{"compound": "α-niobium oxyphosphate", "system": "wavelength: 589", "method": "hybrid DFT (HSE06)", "real part of the complex refractive index at 589 nm from HSE06 bands": 1.93, "double refraction at 589 nm calculated from HSE06 hybrid-functional bands": 0.107}